DFT results

Y$_3$ScSi$_3$ (P2$_1$/c, no. 14)
functional: r²SCAN
remark: the magnetic order is undecided
net magnetic moment: 0.1 μB per atom

Sc2MnNbO7 (Cm)
functional: AM05+U
net magnetic moment: 0.4 μB per atom

Au$_2$SnO$_4$ (I$\bar{4}$m2, no. 119)
functional: r2SCAN+rVV10
net magnetic moment: 0.0 μB per atom

Y2MnIr4P3 (P-4m2)
functional: r²SCAN
net magnetic moment: 0.0 μB per atom

Rb2S2 (P-62m)
functional: r²SCAN
net magnetic moment: 0.0 μB per atom

EuGd$_2$Te$_4$ (P2/m, no. 10)
functional: r2SCAN+rVV10
net magnetic moment: 3.0 μB per atom

VTiMoS$_6$ (P3m1, no. 156), on the lattice of WTiMoS6
functional: HSE06+D3(BJ)
net magnetic moment: 0.1 μB per atom

CdAl$_4$As$_4$Se (Cm, no. 8)
functional: r2SCAN+rVV10
net magnetic moment: 0.0 μB per atom

TiNi4 (R-3m)
functional: r²SCAN
remark: doubtful
net magnetic moment: 0.4 μB per atom

Fe$_5$Co$_3$B$_8$ (Cm, no. 8)
functional: OFR2
net magnetic moment: 0.4 μB per atom

CuScTcS$_4$ (Imm2, no. 44)
functional: r²SCAN
net magnetic moment: 0.0 μB per atom

Ti$_6$FeRh (I4/mmm, no. 139)
functional: r²SCAN
net magnetic moment: 0.1 μB per atom

Bi3O2S3 (I4/mmm)
functional: r2SCAN+D4
net magnetic moment: 0.0 μB per atom

MgCdCoAs$_2$O$_8$ (P1, no. 1), +1.6% biaxial strain in the (001) plane
functional: AM05
net magnetic moment: 0.2 μB per atom

Ni7Ge (P-6m2)
functional: HISS
net magnetic moment: 0.7 μB per atom

Ni14PtAu (Amm2)
functional: r²SCAN
net magnetic moment: 0.7 μB per atom

Hf$_2$MnRu$_3$ (R$\bar{3}$m, no. 166)
functional: r²SCAN
net magnetic moment: 0.3 μB per atom

C$_4$H$_{12}$Br$_4$CuN$_2$ (C2/c, no. 15)
functional: r2SCAN+D3(BJ)
net magnetic moment: 0.0 μB per atom

K2LiPt2O6 (C2/m)
functional: r²SCAN
net magnetic moment: 0.1 μB per atom

CuCoC$_4$N$_4$Se$_4$ (I$\bar{4}$, no. 82)
functional: GGA-PBEsol
net magnetic moment: 0.3 μB per atom

vanadium tetrafluoride (Pnnm, no. 58)
functional: r2SCAN+U+rVV10
net magnetic moment: 0.0 μB per atom

CsNp(PO$_4$)$_2$ (P$\bar{3}$, no. 147)
functional: r2SCAN+U
net magnetic moment: 0.2 μB per atom

SrCaMn$_2$O$_6$ (P2$_1$/m, no. 11)
functional: r²SCAN
net magnetic moment: 0.0 μB per atom

Ba$_4$In$_2$Am$_2$O$_{11}$ (Amm2, no. 38)
functional: r²SCAN
net magnetic moment: 0.0 μB per atom